Calculated properties

Compound & Space group & Method & Magnetic moment [μB/formula unit] \\
\hline
RbBeAs (rubidium beryllium arsenide) & C2/m, No. 12 & r2SCAN+rVV10 & 0.00 \\
Nb$_{2}$AlB$_{6}$ (niobium aluminum boride) & P6/mmm, No. 191 & r2SCAN meta-GGA & 0.00 \\